{"compound": "CsEu2Cl6", "space_group": "P-31m", "method": "r²SCAN+rVV10", "formation energy [eV per atom]": -2.59}
{"compound": "Nb3Au", "space_group": "No. 223", "method": "r2SCAN", "formation energy [eV per atom]": -0.13}
{"compound": "KAc5S8", "space_group": "No. 82", "method": "r²SCAN+rVV10", "formation energy [eV per atom]": -2.48}
{"compound": "CSe2", "space_group": "No. 136", "system": "started as P41212", "method": "r2SCAN", "remark": "doubtful: it includes the strain energy of another functional's geometry", "formation energy [eV per atom]": 0.64}
{"compound": "Sc4SnGeN", "space_group": "No. 63", "method": "BEEF-vdW", "remark": "doubtful: it includes the strain energy of another functional's geometry", "formation energy [eV per atom]": -1.01}
{"compound": "Mg2CoIrGe2", "space_group": "No. 72", "method": "r2SCAN", "formation energy [eV per atom]": -0.34}
{"compound": "In3Al3P5Sb", "space_group": "No. 156", "method": "PET-MAD-S 1.6 (machine-learned potential)", "formation energy [eV per atom]": -0.44}
{"compound": "Na2CoSnSe4", "space_group": "No. 82", "method": "PBEsol", "formation energy [eV per atom]": -0.53}